DFT results

Ba4SO3 (Cmce) by HSE06 -> cell volume V 761.3 Å³, number of atoms in the cell 32